Computed values

Within GGA-PBEsol, TiMoC (I-4m2) is found to have a density of states within about 0.2 eV of the Fermi level of 0.585 states/eV per atom, a shear modulus (Hill average) of 103.2 GPa, a Young's modulus (Hill average) of 266.4 GPa, an elastic constant C11 of 471.4 GPa, an elastic constant C12 of 115.2 GPa and an elastic constant C13 of 127.6 GPa.

Within PBEsol with the coupling to phonons, LaPd₂B₂C (I4/mmm) is found to have a Sommerfeld coefficient γ of 7.14 mJ/(mol K²).